First-principles data

InTe₂Y (Cccm) was studied in MACE-MPA-0 (machine-learned potential), where its lowest zone-center optical phonon frequency (negative if imaginary) equals -27.87 1/cm.